According to r2SCAN+U, triclinic NiLaF6 in P-1 has a unit cell volume (8 atoms) of 93.20 Å³.

At the PET-OMat-S (machine-learned potential) level, monoclinic GaAlIn2Sb4 in Pm shows a unit cell volume of 265.9 Å³ and a number of atoms in the cell of 8.

At the optB88-vdW level, monoclinic Sn2K2S5 in C2/c shows a volume of the unit cell of 959.0 Å³ and a number of atoms in the cell of 36.

At the r²SCAN level, cubic NiCoAs in F-43m shows a conventional cell volume (Z = 4) of 154.8 Å³ and a volume per atom of 12.90 Å³.

At the r²SCAN level, tetragonal Co4Zr4Ge7 in I4/mmm shows a volume of the conventional unit cell (Z = 4) of 908.4 Å³.

According to MACE-MPA-0 (machine-learned potential), cubic Zn8SeS6O in F-43m has a conventional cell volume of 1246 Å³ and a number of formula units Z of 4.

According to PBE, cubic Ni7Fe in Fm-3m has a volume of the unit cell of 351.6 Å³ and a number of atoms in the cell of 32.

According to LDA, GeSi4C5 in I-4m2 has a cell volume V of 206.8 Å³, a number of atoms in the cell of 20 and a volume per atom of 10.34 Å³.

According to rev-vdW-DF2, monoclinic TiHfSe4 in C2/m has a unit cell volume of 278.3 Å³ and a number of formula units Z of 2.

At the LDA level, tetragonal K4SeS in P4/mmm shows a conventional cell volume of 197.2 Å³, a number of formula units Z of 1 and a volume per atom of 32.86 Å³.

At the PET-OMat-S (machine-learned potential) level, rhombohedral Zn2Be2STe3 in R3m shows a unit cell volume (hexagonal axes) of 569.3 Å³ and a number of formula units Z of 3.

According to r²SCAN, Hf4AuZn in P4/mmm has a unit cell volume of 119.3 Å³ and a number of atoms in the cell of 6.